{"compound": "rhombohedral BiScTe3", "space_group": "R3m", "method": "r²SCAN+rVV10", "vibrational Helmholtz free energy at 50 K [meV per atom]": 19, "vibrational Helmholtz free energy at 100 K [meV per atom]": 11, "vibrational Helmholtz free energy at 200 K [meV per atom]": -18, "vibrational Helmholtz free energy at 298 K [meV per atom]": -60, "vibrational Helmholtz free energy at 600 K [meV per atom]": -230, "vibrational Helmholtz free energy at 1000 K [meV per atom]": -516}
{"compound": "KNaMnO2", "space_group": "Cccm", "method": "r²SCAN+U", "vibrational Helmholtz free energy at 50 K [meV per atom]": 45, "vibrational Helmholtz free energy at 100 K [meV per atom]": 42, "vibrational Helmholtz free energy at 200 K [meV per atom]": 28, "vibrational Helmholtz free energy at 298 K [meV per atom]": 4, "vibrational Helmholtz free energy at 600 K [meV per atom]": -108, "vibrational Helmholtz free energy at 1000 K [meV per atom]": -315}